BaB<sub>2</sub>GeO<sub>6</sub> (R-3), aluminum on the germanium site (AlGe), 1/7 substitution | HSE06 (remark: doubtful: it includes the strain energy of another functional's geometry) | ΔE<sub>sub</sub>: -1.0 eV
SrZn<sub>2</sub>P<sub>2</sub> (I4/mmm), aluminum on the zinc site (AlZn), 1/10 substitution | LDA (remark: doubtful: it includes the strain energy of another functional's geometry) | ΔE<sub>sub</sub>: 0.0 eV
Ta<sub>4</sub>CoP (I422), arsenic on the phosphorus site (AsP), 1/4 substitution | r2SCAN | ΔE<sub>sub</sub>: 1.2 eV
Sc<sub>2</sub>HfIr<sub>9</sub> (P4/mmm), copper on the iridium site (CuIr) (site 1 of 4), 1/18 substitution | PET-MAD-S 1.6 (machine-learned potential) | ΔE<sub>sub</sub>: 0.5 eV
Ba<sub>3</sub>Ta<sub>4</sub>O<sub>12</sub> (Im-3m), bismuth on the tantalum site (BiTa), 1/8 substitution | r2SCAN | ΔE<sub>sub</sub>: 5.4 eV
Pd<sub>3</sub>Bi<sub>2</sub>S<sub>2</sub> (I2<sub>1</sub>3), tungsten on the bismuth site (WBi), 1/8 substitution | HSE06 | ΔE<sub>sub</sub>: 4.1 eV
Nb<sub>5</sub>Te (C2/m), selenium on the tellurium site (SeTe), 1/4 substitution | HSE06 | ΔE<sub>sub</sub>: -0.1 eV
AlAs (P4<sub>2</sub>/mnm), antimony on the arsenic site (SbAs), 1/16 substitution | r2SCAN | ΔE<sub>sub</sub>: 1.0 eV
Sc5Te8 (C2/m), Se substituting for Te (site 2 of 3), 1 in 16 | PBEsol | ΔE<sub>sub</sub>: -0.7 eV
SnSb<sub>4</sub>Te<sub>7</sub> (P-3m1), lead on the antimony site (PbSb) (site 1 of 2), 1/12 substitution | vdW-DF-cx (remark: doubtful: it includes the strain energy of another functional's geometry) | ΔE<sub>sub</sub>: -0.4 eV
1T-TiTe<sub>2</sub>, indium on the titanium site (InTi), 1/9 substitution | r2SCAN+D3(BJ) | ΔE<sub>sub</sub>: 2.3 eV
ordered GaTe<sub>0.25</sub>Se<sub>0.75</sub> (Pmn2<sub>1</sub>), bismuth on the tellurium site (BiTe), 1/4 substitution | MACE-MPA-0+D3(BJ) (machine-learned potential) | ΔE<sub>sub</sub>: 1.2 eV
Cu<sub>2</sub>HfSe<sub>2</sub>Te (P-1), arsenic on the selenium site (AsSe) (next to 3 Cu and 1 Hf), 1/8 substitution | r2SCAN | ΔE<sub>sub</sub>: 1.6 eV
Ag<sub>3</sub>PS<sub>4</sub> (Pmn2<sub>1</sub>), gold on the phosphorus site (AuP), 1/4 substitution | SOGGA (remark: doubtful: it includes the strain energy of another functional's geometry) | ΔE<sub>sub</sub>: 3.0 eV
PdAgF<sub>4</sub> (C2/c), sulfur on the fluorine site (SF) (2-fold site), 1/16 substitution | r2SCAN+rVV10 | ΔE<sub>sub</sub>: 1.1 eV
Al<sub>2</sub>B<sub>4</sub>N<sub>5</sub>As (R3), germanium on the aluminum site (GeAl) (site 2 of 2), 1/8 substitution | r2SCAN+D3(BJ) (remark: doubtful: it includes the strain energy of another functional's geometry) | ΔE<sub>sub</sub>: 5.3 eV
CrPt<sub>5</sub> (Amm2), manganese on the chromium site (MnCr), 1/6 substitution | r2SCAN (remark: doubtful) | ΔE<sub>sub</sub>: -0.7 eV
MgYPd<sub>5</sub>P<sub>2</sub> (P4/mmm), nickel on the palladium site (NiPd) (14-fold site), 1/20 substitution | MACE-MPA-0 (machine-learned potential) | ΔE<sub>sub</sub>: 0.9 eV
D022 VPd<sub>3</sub>, molybdenum on the vanadium site (Mo<sub>V</sub>), 1/8 substitution | PBEsol (remark: doubtful) | ΔE<sub>sub</sub>: 0.6 eV
BiIn<sub>3</sub>Se<sub>6</sub> (P2<sub>1</sub>/m), hafnium on the bismuth site (HfBi), 1/4 substitution | optB88-vdW (remark: doubtful: it includes the strain energy of another functional's geometry) | ΔE<sub>sub</sub>: -2.3 eV
BaRh2SnAs (I4mm), Sb substituting for As, 1 in 5 | HSE06 | ΔE<sub>sub</sub>: 0.6 eV
Ti<sub>4</sub>VC<sub>2</sub>N<sub>3</sub> (R3m), tin on the titanium site (Sn<sub>Ti</sub>) (site 1 of 4), 1/16 substitution | SCAN+rVV10 (remark: doubtful: it includes the strain energy of another functional's geometry) | ΔE<sub>sub</sub>: 7.1 eV
LaPt<sub>6</sub>Ga<sub>4</sub> (P-6m2), silicon on the gallium site (SiGa) (9-fold site), 1/12 substitution | HSE06 | ΔE<sub>sub</sub>: -0.4 eV
TaIr<sub>5</sub>Al<sub>4</sub> (P4/mmm), niobium on the tantalum site (NbTa), 1/4 substitution | HSE06 | ΔE<sub>sub</sub>: 0.1 eV